formula & space group & system & experiment & theory & remark & result \\
\hline
pyroxmangite (manganese metasilicate) & - & - & MnSiO3 (rhodonite, P-1): density = 3.7 g/cm³ & r2SCAN+U & - & convex hull distance ΔE_hull 0.0 meV atom⁻¹; ρ 3.75 g cm⁻³ \\
Cd3Zn2Se3STe & Cm & - & - & Stillinger-Weber (force field) & - & VRH shear modulus G 30.18 GPa; Hill Young's modulus E_H 77.62 GPa; highest Gamma-point phonon wavenumber of the calculated cell 404.2 cm^-1; Cd3Zn2Se4Te–Cd3Zn2S4Te mixing energy (Imm2 endmembers as reference) 4.118 meV atom⁻¹; isotropic Poisson ratio (VRH) 0.286; longitudinal sound speed in the polycrystalline material 4.280 km/s \\
Cs2NaGdCl6 (cesium sodium gadolinium chloride) & Fm-3m & - & - & DFT-HSE06 & - & theoretical band-gap energy 6.32 eV \\
Ba2Ag5Sn3 & Ibam & - & - & DFT-r2SCAN & - & formation energy from the elements -0.35 eV/atom \\
Ni6AgSb & P-6m2 & lattice fixed to that of Ni6InSb & - & PBEsol+DMFT & - & largest persistent d-electron local moment in the paramagnet 0.239 Bohr magnetons; largest instantaneous d-shell moment m_inst 1.001 Bohr magnetons; ratio of the quasiparticle effective mass to the band mass 2.013 \\
P63/mmc Ti(10-10) on P42/mnm MgF2(100) & - & - & - & r2SCAN+rVV10 & this method failed a lab check: work of separation & work of separation per unit area 1.45 J/m^2 \\
La3O4Br & P4/mmm & - & - & PET-MAD-S 1.6 (machine-learned potential) & - & lowest Γ-point phonon frequency excluding acoustic modes (imaginary reported as negative) 37.94 cm^-1 \\
Nb(S2)(P2S6) & Cmce & T/K = 300 & - & r2SCAN+rVV10 & - & κ_ph ∥ a 3.6 W/m-K; b-axis lattice thermal conductivity 1.9 W/m-K; κ_L along c 0.55 W/m-K \\
Ra2CdReO6 & Fm-3m & - & - & DFT-HSE06 & - & maximum magnitude of the atomic-sphere moment μ(Re) 0.45 Bohr magnetons \\
CaMg2Zn6 & P6/mmm & - & - & DFT-r2SCAN & - & g(E_F) 0.33 per eV per atom \\
CsClF6 & R-3 & -0.8% biaxial strain in the (0001) plane & - & HSE06+BSE & - & E_b (lowest direct exciton) 2.907 eV; spectral position of the lowest-energy bright exciton 2.545 eV \\
Sr8CaCu4Re3O24 & Pm-3m & - & - & r2SCAN+U & - & Re-site field-gradient asymmetry parameter 0.00; magnitude of the Re quadrupole coupling constant 1013 MHz; highest nuclear quadrupole resonance frequency of rhenium 304 MHz \\